GGA-PBEsol gives tetragonal LaBiV2O8 (I-4m2, no. 119) an average linear thermal expansion coefficient at 300 K of 5.967 ppm/K, a linear thermal expansion coefficient perpendicular to the c axis at 300 K of 3.589 ppm/K, a linear thermal expansion coefficient parallel to the c axis at 300 K of 10.72 ppm/K, a mode-averaged Grüneisen parameter at T = 300 K of 0.934, a constant-pressure heat capacity (Cp) at 300 K of 231.5 J/(mol K) and an entropy at 298.15 K of 274.1 J/(mol K).